We ran r²SCAN on Zr2PdGa8 [P4/mmm, #123] (remark: metallic, and in good metals electrons carry most of the heat) and found that its ratio of bulk modulus to shear modulus is 2.58, its longitudinal elastic wave velocity (vl) is 4.65 km/s, its transverse elastic wave velocity vt is 2.35 km/s, its average sound velocity is 2.63 km/s, its T_Debye is 304 K and its minimum lattice thermal conductivity κ_min is 0.78 W m⁻¹ K⁻¹.
When RuBi4 [P4/nbm] is calculated with r²SCAN+rVV10, the reflectance (λ = 450 nm) is 61 %, the reflectance (λ = 550 nm) is 56 %, the reflectance (λ = 633 nm) is 56 % and the reflectance (λ = 650 nm) is 56 %.
When a (011) slab of Sr2ZnBi2 [Ibam, #72] (Bi termination above Sr) is calculated with r²SCAN+rVV10, the mean in-plane tensile surface stress is 0.6 N/m.
When cubic TiC(100) with a tetragonal CoPt(001) overlayer is calculated with r²SCAN+rVV10, the work of separation is 3.53 J m-2, the smallest cross-interface atomic separation is 2.00 Å and the contact potential difference is -0.198 eV.
We ran PET-MAD-S 1.6 (machine-learned potential) on SrPd [R-3m, #166] (remark: without LO-TO splitting) and found that its ω_max(Γ) is 192 1/cm.
We ran r²SCAN+SOC on Ti substituting for Cu in B2 PdCu [Pm-3m] (1 in 16) and found that its density of electronic states g(E) within roughly 0.4 eV on either side of the Fermi level is 0.451 states/eV per atom.
When conduction electrons in SrZr(PO4)2 [P-1, #2] is calculated with HSE06 with spin–orbit coupling (remark: The electrons are so heavy that they may hop rather than move in bands, which the calculation assumes), the Seebeck coefficient (1e+18 cm⁻³ doping, 900 K) is -808 μV/K, the Seebeck coefficient (1e+19 cm⁻³ doping, 900 K) is -610 μV/K, the Seebeck coefficient (1e+20 cm⁻³ doping, 900 K) is -411 μV/K and the Seebeck coefficient (1e+21 cm⁻³ doping, 900 K) is -211 μV/K.
When BaMg3(P2O7)2 [P2_1/c, #14] is calculated with r²SCAN, the phonon free energy at 50 K is 93 meV per atom, the phonon free energy at 100 K is 92 meV per atom, the phonon free energy at 200 K is 85 meV per atom, the phonon free energy at 298 K is 72 meV per atom, the phonon free energy at 600 K is 2 meV per atom and the phonon free energy at 1000 K is -143 meV per atom.
When Cd2Zn3Se4Te [Imm2, #44] (with the lattice vectors of Mg2Zn3Se4Te) is calculated with r²SCAN, the minimum optical phonon frequency ω_min at the Γ point (imaginary modes negative) is 29.40 1/cm.
We ran r²SCAN on Ti2VSe4 [C2/m, #12] and found that its magnetization M is 0.0 Bohr magnetons per atom.
We ran r²SCAN+rVV10 on P-3m1 Sb2Te(0001) on I-42d CuInTe2(110) (remark: this method failed a lab check: work of separation) and found that its work of separation is 0.23 J m-2.
When Si4ON5H [Cm, #8] is calculated with r²SCAN+rVV10, the bulk modulus B0 is 127 GPa.
When MgNi4Sb2 [R-3m, #166] is calculated with MACE-MPA-0 (machine-learned potential) (remark: doubtful: it relaxed to a cell whose proportions differ from the given one's by over 8%; without LO-TO splitting), the ω_max(Γ) is 205 1/cm.
When ZrFe5 [F-43m, #216] is calculated with EAM (force field), the G_VRH is 88.19 GPa, the modulus of elasticity (Hill average) is 231.3 GPa, the elastic stiffness c11 is 296.9 GPa, the elastic stiffness c12 is 158.1 GPa, the elastic stiffness c44 is 103.5 GPa and the highest Γ-point phonon frequency of the simulation cell is 471.2 1/cm.
We ran r²SCAN on iron tetraboride [Immm, #71] and found that its n(Fe 3d) per atom summed over filled states is 6.8, its centroid of the occupied Fe 3d PDOS (EF = 0) is -3.82 eV, its n(B 2p) per atom summed over filled states is 2.4 and its centroid of the occupied B 2p PDOS (EF = 0) is -6.91 eV.
We ran r²SCAN with HSE06 band edges on the Si self-interstitial (Si_i) in beta-silicon nitride (remark: further charges may be stable) and found that its zero-phonon line energy E_ZPL for capture of an electron by the defect with charge +2 is 3.64 eV, its lattice relaxation energy for electron capture by the +2 charge state is 0.62 eV, its average phonon energy for electron capture in charge state +2 is 79 meV and its vertical emission energy for radiative electron capture by the +2 state is 3.02 eV.